Compound	Symmetry	Case	Method	Remark	Result	experiment
La2Cu4GaAl3	P-4m2	-	r2SCAN	-	spectral position of the reflectivity minimum 470 nm; dip reflectance 48 %	-
La$_{4}$Ge$_{3}$S$_{12}$	R3c	-	r2SCAN	-	S 3p orbital occupancy per atom 4.6; occupied S 3p band centre relative to the VBM -2.06 eV	-
SrPdSn$_{2}$	Cmcm	-	r2SCAN	-	worst-axis ρ$_{0λ}$ 24.3 ×10⁻¹⁶ Ω m²	-
HfCu4Si2	P42/mnm	-	r2SCAN	-	V$_{zz}$(Hf) 5.41 ×10²¹ V/m²; asymmetry parameter of the electric field gradient at Hf 0.57; magnitude of the Hf quadrupole coupling constant 441 MHz; highest NQR transition frequency for Hf 91.3 MHz; V$_{zz}$(Cu) -1.07 ×10²¹ V/m²; asymmetry parameter of the electric field gradient at Cu 0.16	-
YAgSn$_{2}$Se$_{4}$	P2/m	conduction electrons	HSE06 + SOC	-	thermoelectric power at room temperature and a carrier density of 1e+18 cm⁻³ -402 uV/K; thermoelectric power at room temperature and a carrier density of 1e+19 cm⁻³ -230 uV/K; thermoelectric power at room temperature and a carrier density of 1e+20 cm⁻³ -121 uV/K; thermoelectric power at room temperature and a carrier density of 1e+21 cm⁻³ -54 uV/K	-
Cd5HgTe6	P31m	-	PET-OMat-S (machine-learned potential)	-	modulus of rigidity (Hill average) 12.91 GPa; polycrystalline Young's modulus (Hill) 34.16 GPa; elastic modulus C$_{11}$ 50.90 GPa; elastic modulus C$_{12}$ 26.63 GPa; elastic modulus C$_{13}$ 18.88 GPa; elastic modulus C$_{33}$ 58.62 GPa	-
MoMnP$_{2}$	P6$_{3}$/mmc	-	r2SCAN	-	elastic constant C$_{11}$ 241 GPa; elastic constant C$_{12}$ 54.4 GPa; elastic constant C$_{13}$ 115 GPa; elastic constant C$_{33}$ 325 GPa; elastic constant C$_{44}$ 166 GPa	-
Al$_{2}$O$_{3}$	Pna2$_{1}$	$\mathrm{O_{i}}$ defect	DD-RSH-CAM	further charges may be stable	(2-/0) CTL above the VBM 5.02 eV; (2-/0) CTL below the CBM 4.06 eV	-
Sr2GaTaO6	I4/m	La on Sr's site	r2SCAN with HSE06 band edges	further charges may be stable	no-phonon line energy for hole trapping by the defect in charge state 0 4.87 eV; relaxation energy for hole capture in charge state 0 0.97 eV; mean phonon energy ħω for hole capture at q = 0 72 meV; lower bound on the Huang–Rhys factor S for hole capture in charge state 0 13.5; classical energy barrier for hole capture by multiphonon emission at charge 0 3.94 eV; peak emission energy E$_{em}$ for hole capture at charge 0 (if radiative) 3.90 eV	-
SmCu2In	Fm-3m	-	r2SCAN	-	r2SCAN electron-phonon resistivity at room temperature in the lowest-resistivity direction, including any SOC correction 20.53 micro-ohm cm	-
FeAu$_{2}$In	Pmmm	-	r2SCAN	-	total magnetic moment per atom 0.00 μB per atom	-
zavaritskite (BiOF)	-	-	r2SCAN shifted to the HSE06 gap	-	index of refraction at 589 nm for light polarized perpendicular to the c-axis 2.22; RI at 589 nm (along c) 2.11	refractive index = 2.213 (zavaritskite, at 589 nm, in the basal plane), refractive index = 2.213 (zavaritskite, at 589 nm)
Ca$_{2}$MgGa$_{7}$	P$\bar{4}$m2	-	r2SCAN	-	unscreened Drude ħω_p 4.59 eV; lowest bare plasma energy over all polarisations 2.31 eV; lowest volume plasmon energy E$_{p}$ 13.27 eV; α$_{s}$ (opaque sample) 40 %; daylight transmittance of a 10 nm film 13 %; hyperbolic spectral bandwidth Δ(ħω) 0.00 eV	-
K4NaCuO2Se	P4/mmm	-	r2SCAN+rVV10	-	in-plane (ab) hole effective mass 3.9 m0	-
Ba$_{5}$Sr$_{3}$Ca$_{2}$Zn$_{2}$	I4mm	I4mm order with 47% unlike pairs	HSE12s+SOC	-	calculated E$_{gap}$ 0.00 eV	-
LaHfSbO$_{5}$	P2$_{1}$/c	-	r2SCAN+rVV10	-	crystal density 7.85 g/cc; E$_{hull}$ (compound itself excluded from the hull) 116 meV/atom; cohesive energy (E$_{coh}$) 6.53 eV per atom	-
Lu$_{2}$MnTiO$_{6}$	P2$_{1}$/c	-	r2SCAN+U	-	conduction-band effective mass at 9° from [10$\bar{1}$] 3.5 m0; electron m* (∥ b) 3.7 m0; conduction-band effective mass at 27° from [101] 5.4 m0	-
Ru(10$\bar{1}$1)/WS$_{2}$ monolayer junction	-	-	r2SCAN+rVV10	-	work of separation without relaxation 1.52 J/m2; interfacial spacing 2.13 Å; WF of the contact 5.06 eV; ΔE$_{vac}$ on adding the sheet -0.424 eV	-
amorphous Al2SiO5	-	interstitial Ag, mean over sites	HSE06	this method missed its lab check; a learned potential made the glass; HSE06 spreads holes too much in silica	0 → +1 charge transition level above the valence band top, atoms fixed in the relaxed structure of charge state 0 2.56 eV; vertical defect level below E$_{c}$, charge state 0 to +1 3.18 eV; 0 → -1 charge transition level above the valence band top, atoms fixed in the relaxed structure of charge state 0 5.65 eV; vertical defect level below E$_{c}$, charge state 0 to -1 0.08 eV; -1 → 0 charge transition level above the valence band top, atoms fixed in the relaxed structure of charge state -1 2.52 eV; vertical defect level below E$_{c}$, charge state -1 to 0 3.22 eV	-
MgTaZn$_{2}$	Fm$\bar{3}$m	-	TPSS	-	average volume per atom 15.9 Å³/atom	-
Sr$_{2}$Au$_{3}$Zn$_{4}$In	P$\bar{4}$m2	-	r2SCAN	-	minimum gold–zinc bond distance d$_{min}$ 2.58 Å; minimum zinc–indium bond distance d$_{min}$ 2.70 Å; minimum strontium–zinc bond distance d$_{min}$ 3.36 Å	-
NpCu5Al7	Imm2	-	r2SCAN	-	density of states at the Fermi level with spin-orbit coupling 0.26 per eV per atom	-
MgPd(100)/CrSb(10$\bar{1}$0) junction	-	-	r2SCAN+rVV10	-	interface separation energy 2.64 J/m2; shortest distance across the interface 2.59 Å; contact potential across the interface -0.44 eV	-
Rb$_{2}$PaNp$_{3}$O$_{12}$	P$\bar{1}$	-	r2SCAN+U	-	width of the fully spin-polarized energy window below the VBM 0.69 eV; width of the fully spin-polarized energy window above the CBM 0.02 eV	-
Sn5Se6	C2/m	-	r2SCAN	-	bulk modulus 40 GPa	-
antiperovskite La$_{3}$InN	-	+1.5% biaxial strain in the (001) plane	WC+SOC	-	density of states N(E) averaged over approximately E$_{F}$ ± 0.2 eV 0.546 states/eV per atom	-
Sr2CuGa	P21/m	-	r2SCAN	-	average Sr Bader charge 1.25 e; average Cu Bader charge -1.09 e; average Ga Bader charge -1.41 e	-
double perovskite NaPr$_{2}$IrO$_{6}$	-	-	r2SCAN	4f levels left out	formation energy relative to the convex hull 0.0 meV/atom; crystal density 7.49 g/cc; μ$_{net}$ without 4f moments 0.00 μB per formula unit; ΔE$_{f}$ with SOC -2.443 eV per atom	-
Mg8RhBi2	C2/m	-	r2SCAN	-	average imaginary part of the interband relative permittivity (800–2500 nm) 26	-
Y2S2Te	Immm	-	HSE06	-	calculated E$_{g}$^dir 2.930 eV	-
CdNb$_{2}$O$_{6}$	C2/m	-	r2SCAN	-	directional harmonic mean hole mass ⟨1/m$_{h}$*⟩⁻¹ 1.210 m0	-
LaYO$_{3}$	P2$_{1}$/m	-	r2SCAN	-	electron mass 14° off the a-axis 0.63 m0; electron m* (∥ b) 0.66 m0; electron effective mass in a direction tilted 14 degrees from the perpendicular to the ab plane 0.74 m0	-